Simulation summary

crystal  space group  method  unit cell volume [Å³]  number of formula units Z
MnNi7  Fm-3m  HSE  362.2  4